LaBaON (Pmc2$_1$, orthorhombic)
functional: r2SCAN meta-GGA
E above hull: 101 meV/atom
cohesive energy (E$_{coh}$): 5.44 eV per atom
calculated density: 5.25 g cm⁻³

GaPt$_2$Hf (P6$_3$/mmc, hexagonal), under biaxial strain of +0.75% in the (11-20) plane
functional: DFT (PBEsol)
frequency of the lowest Γ-point optical mode (negative values denote imaginary frequencies): 61.89 cm⁻¹

SnGa$_4$Ag$_5$ (C2/m, monoclinic)
functional: r2SCAN meta-GGA
ε″ (interband, 3 eV): 7.1
ε″ (interband, 5 eV): 3.4

monoclinic Nb$_2$CuO$_6$, (001) surface, O termination above 2 O
functional: r2SCAN meta-GGA
outward relaxation of surface O atoms relative to the slab center: 0.83 Å

In$_6$Cd$_2$Sr$_2$O$_{12}$Te (Fmm2, orthorhombic)
functional: r2SCAN meta-GGA
remark: doubtful
average electronic part of the relative permittivity: 3.695
polarization-averaged long-wavelength refractive index: 1.922

Ag$_3$LiPd$_4$Zr$_4$ (Imm2, orthorhombic)
functional: PET-OMat-S (machine-learned potential)
cell volume per atom: 18.1 Å^3/atom

PtBrCl3 (Cc)
functional: r2SCAN+rVV10
E above hull: 12 meV/atom
cohesive energy (E$_{coh}$): 2.86 eV per atom
calculated density: 5.13 g cm⁻³
spin-orbit-corrected formation energy per atom: -0.557 eV per atom

MgWO$_4$(010) (P2/c) with a Hf(10-10) (P6$_3$/mmc) overlayer
functional: r2SCAN+rVV10
remark: this method failed a lab check: work of separation
interface separation energy: 2.15 J/m²

GaAs(110) (F-43m)/SiGe(110) (F-43m) heterointerface
functional: r2SCAN+rVV10 with HSE06 band edges
remark: not checked against measurements
valence band offset E$_v$(GaAs) − E$_v$(SiGe): -0.27 eV
conduction band offset E$_c$(GaAs) − E$_c$(SiGe): 0.02 eV

Ni$_9$Nb$_2$Y (R-3m, rhombohedral)
functional: r2SCAN meta-GGA
Y-4d N(E$_F$) per eV per Y atom: 0.33
Nb-4d N(E$_F$) per eV per Nb atom: 1.09
Ni-3d N(E$_F$) per eV per Ni atom: 0.84

AgPd$_3$Ca$_2$As$_4$ (P-4m2, tetragonal), cadmium-on-silver substitution, 1 out of 4
functional: HSE06 hybrid DFT
density of states N(E) averaged over approximately E$_F$ ± 0.4 eV: 0.287 states/eV per atom

Sc$_2$B$_2$O$_4$SeS (Cm, monoclinic)
functional: SevenNet-0 (machine-learned potential)
frequency of the lowest Γ-point optical mode (negative values denote imaginary frequencies): 83.39 cm⁻¹

pyrite-type MgTe2 (Pa-3), (110) surface, 7.4 Å film
functional: r2SCAN meta-GGA
E$_{vac}$ − E$_{VBM}$: 4.97 eV

Tm$_2$CaS$_4$ (Pnma, orthorhombic)
functional: r2SCAN meta-GGA
average longitudinal optical (LO) phonon energy: 39 meV

MnSbO (P4/nmm, tetragonal)
functional: r2SCAN+rVV10
C11: 182 GPa
C12: 79.0 GPa
C13: 48.1 GPa
C33: 44.3 GPa
C44: 11.8 GPa
C66: 74.7 GPa

GaPt$_2$ScLa (I-4m2, tetragonal)
functional: r2SCAN meta-GGA
d$_{NN}$(Pt–Ga): 2.67 Å
d$_{NN}$(Sc–Pt): 2.67 Å
d$_{NN}$(La–Pt): 3.24 Å

Ba3ZnON2 (P4/mmm), Pm on Ba's site, site 2h at 0.5 0.5 0.28
functional: r2SCAN with HSE06 band edges
remark: further charges may be stable; 4f levels left out
ε(+/0) − E$_v$: 1.29 eV
E$_c$ − ε(+/0): 0.00 eV

CuAg$_2$P$_2$O$_7$ (C2/c, monoclinic)
functional: r2SCAN+U
average Bader volume per Ag atom: 18.0 Å^3
average Bader volume per Cu atom: 13.2 Å^3
average Bader volume per P atom: 2.9 Å^3
average Bader volume per O atom: 15.2 Å^3

AlRbF$_4$ (I4/mcm, tetragonal)
functional: r2SCAN meta-GGA
E above hull: 6 meV/atom
cohesive energy (E$_{coh}$): 4.96 eV per atom
calculated density: 3.66 g cm⁻³

Mn$_2$SeTe (Pmmn, orthorhombic), under biaxial strain of +2% in the (001) plane
functional: HSE06 hybrid DFT
remark: not the ground state
highest spin moment of any atom: 4.576 μ_B

VBi$_2$SbO$_8$ (P2/c, monoclinic), periodic 2/2 multilayer
functional: HSE06 hybrid DFT
average nearest-neighbor distance around Sb (CN = 4): 1.965 Å

Al$_2$CuPtLa (P4/nmm, tetragonal)
functional: r2SCAN meta-GGA
intensity reflection coefficient at 450 nm: 50 %
intensity reflection coefficient at 550 nm: 57 %
intensity reflection coefficient at 633 nm: 65 %
intensity reflection coefficient at 650 nm: 67 %

Br4LiTi (P2/m)
functional: r2SCAN+U+rVV10
average Bader volume per Li atom: 3.7 Å^3
average Bader volume per Ti atom: 10.4 Å^3
average Bader volume per Br atom: 34.9 Å^3

FeV$_3$Nb$_2$ (P6$_3$/mmc, hexagonal)
functional: r2SCAN meta-GGA
EFG V$_{zz}$ (Nb): -1.21 ×10²¹ V/m²
η of the EFG at Nb: 0.00
magnitude of the Nb quadrupole coupling constant: 9.37 MHz
highest nuclear quadrupole resonance frequency of niobium: 1.56 MHz
EFG V$_{zz}$ (V): -1.38 ×10²¹ V/m²
η of the EFG at V: 0.28

MgCu$_2$GeTe$_4$ (I-42m, tetragonal), aluminum-on-germanium substitution, at the chemical potential limit most favorable to the defect
functional: r2SCAN+rVV10 with HSE06 band edges
formation energy (E$_F$ = E$_g$/2): 0.10 eV

Sn$_3$In$_3$Se$_8$ (R-3m, rhombohedral), 119Sn Mössbauer spectrum
functional: r2SCAN+rVV10
Sn isomer shift relative to CaSnO$_3$ or SnO$_2$: 3.46 mm/s
ΔE$_Q$(Sn): -0.20 mm/s
EFG V$_{zz}$ (Sn): 2.30 ×10²¹ V/m²
η of the EFG at Sn: 0.57

Zr2TiPd4Sb4 (I-42m)
functional: r2SCAN meta-GGA
average phonon frequency of the Zr atoms: 174 cm⁻¹
average phonon frequency of the Ti atoms: 214 cm⁻¹
average phonon frequency of the Pd atoms: 145 cm⁻¹
average phonon frequency of the Sb atoms: 135 cm⁻¹

CuF$_3$ (Im-3, cubic)
functional: HSE06 hybrid DFT
high-frequency dielectric constant: 4.15
n: 2.04
linear birefringence: 0.000
reflectivity below the band gap: 0.116
electronic polarizability volume: 5.70 Å³ per formula unit

Sn$_2$NiY (Pnma, orthorhombic)
functional: r2SCAN meta-GGA
average partial charge on yttrium by Bader partitioning: 1.63 e
average partial charge on nickel by Bader partitioning: -0.75 e
average partial charge on tin by Bader partitioning: -0.44 e

GaSnMoO6 (P42nm)
functional: r2SCAN+U
d$_{NN}$(Mo–O): 1.94 Å
d$_{NN}$(Ga–O): 1.96 Å
d$_{NN}$(Sn–O): 2.03 Å

BiPd$_4$Sb$_{12}$ (Im-3, cubic)
functional: r2SCAN+rVV10
remark: metallic, and in good metals electrons carry most of the heat
Pugh's ductility index (B/G): 3.03
v$_l$: 3.84 km/s
S-wave velocity V$_S$: 1.84 km/s
average sound velocity: 2.06 km/s
Debye temperature: 210 K
κ$_{min}$: 0.49 W m-1 K-1

Cl3RbSr (Pnma)
functional: DFT (PBEsol)
calculated minimum vertical band gap: 5.307 eV